Q: What does r²SCAN give for Mg2CoNi3 in R-3m?
A: The unit cell volume (hexagonal axes, 18 atoms) is 234.5 Å³ and the volume per atom is 13.03 Å³.

Task: estimate the GGA-PBEsol result for ZnSe (zinc monoselenide) in R3m.
Answer: unit cell volume (hexagonal axes) 671.0 Å³ and number of atoms in the cell 30

Task: estimate the BLYP result for CoNi3GeSi3 in Pm.
Answer: unit cell volume (Z = 1) 106.6 Å³

Task: estimate the r²SCAN result for U3SbO4 in P4/mmm.
Answer: unit cell volume 138.3 Å³, number of formula units Z 1 and volume per atom 17.29 Å³

Task: estimate the r²SCAN result for ordered AlAs0.75Sb0.25 in Amm2.
Answer: unit cell volume (16 atoms) 391.3 Å³

Q: What does GGA-PBEsol give for DyPdAl2 in Cmcm?
A: The unit cell volume (Z = 4) is 297.9 Å³.

Q: What does HISS give for Ti4Mo4C3N in I4mm?
A: The unit cell volume is 287.8 Å³ and the number of formula units Z is 2.

Q: What does PET-OMat-S (machine-learned potential) give for Ag7Cu2 in C2/m?
A: The unit cell volume (Z = 2) is 296.7 Å³.

Q: What does LDA give for ZrIrCuZn in I-4m2?
A: The unit cell volume (Z = 2) is 117.6 Å³.

Task: estimate the GAM result for YGe2 in I41/amd.
Answer: unit cell volume 266.2 Å³ and number of atoms in the cell 12

Q: What does r²SCAN give for VTa2Si2 in P4/mbm?
A: The unit cell volume is 148.3 Å³, the number of formula units Z is 2 and the volume per atom is 14.83 Å³.

Q: What does GGA-PBEsol give for RbLiCdS2 in I-4m2?
A: The unit cell volume is 234.9 Å³ and the number of atoms in the cell is 10.